## tetragonal Mg2LaZn2 (I4/mmm, tetragonal)
SevenNet-l3i5 (machine-learned potential) results
frequency of the lowest Γ-point optical mode (negative values denote imaginary frequencies): 63.66 cm⁻¹

## orthorhombic Cu3AgPO2 (Amm2, orthorhombic)
r²SCAN+rVV10 results
density: 6.84 g/cm^3
signed distance to the hull of all other phases (positive above): 308 meV atom⁻¹
cohesive energy per atom: 4.11 eV/atom
electronic density of states at the Fermi level N(EF): 0.22 per eV per atom

## orthorhombic CaPd5Sb2 (Immm, orthorhombic)
r2SCAN results
electric field gradient Vzz at Ca: 1.33 ×10²¹ V/m²
EFG asymmetry (Ca): 0.56
Ca quadrupolar coupling constant CQ (absolute value): 1.31 MHz
frequency of the uppermost Ca NQR line: 0.272 MHz
electric field gradient Vzz at Sb: 14.2 ×10²¹ V/m²
EFG asymmetry (Sb): 0.48

## monoclinic La6CN3F2 (C2/m, monoclinic)
r2SCAN results
elastic modulus c11: 168 GPa
elastic modulus c12: 61.3 GPa
elastic modulus c13: 69.0 GPa
elastic modulus c22: 170 GPa
elastic modulus c23: 70.6 GPa
elastic modulus c33: 166 GPa

## monoclinic ZrMo2O8 (zirconium molybdate) (C2/m, monoclinic), +2.25% shear strain between [100] and [010]
HSE06+D3(BJ) results
frequency of the lowest Γ-point optical mode (negative values denote imaginary frequencies): 56.43 cm⁻¹

## monoclinic AmSeS (P2_1/c, monoclinic)
r2SCAN results
site-projected magnetic moment of Am: 6.05 Bohr magnetons
site-projected magnetic moment of Se: -0.08 Bohr magnetons
site-projected magnetic moment of S: -0.16 Bohr magnetons

## rhombohedral Sr2N (strontium subnitride) (R-3m, rhombohedral), (0001)-oriented surface
r²SCAN+rVV10 results
work function: 3.4 eV

## hexagonal MnCrN2 (P6_3/mmc, hexagonal)
r2SCAN results
magnetic moment: 0.0 μB per atom

## triclinic TlH2PO4 (thallium(I) dihydrogen phosphate) (P-1, triclinic)
r2SCAN results
m* of holes at 3° from the normal to (100): 1.4 m_e
effective hole mass along a direction 4 degrees from the crystallographic b axis: 2.7 m_e
mh at 3° to the (001) plane normal: 12 m_e

## Fe3SeS2 (P-62m), double counting: fixed, bands: pbesol, kelvin: 600
PBEsol+DMFT at 600 K with a fixed double counting results
magnetic-ion contribution to the states at the poorer edge of the DMFT gap (0 if there is no gap or a wide band sets it): 0.00 %
mean long-time local moment on iron in dynamical mean-field theory: 2.48 Bohr magnetons

## tetragonal AgGaGeS4 (AGGS) (I-4, tetragonal), nitrogen substituting for sulfur
r²SCAN with HSE06 band edges results
ZPL position for electron capture by a center of charge 0: 1.99 eV
lattice reorganization energy λ (e⁻ capture, initial q = 0): 0.35 eV
avg. phonon energy (e⁻ capture at q = 0): 44 meV
peak emission energy Eem for electron capture at charge 0 (if radiative): 1.64 eV

## rhombohedral Al5N2As2Sb (R3m, rhombohedral)
vdW-DF-cx results
cell volume per atom: 19 Å³/atom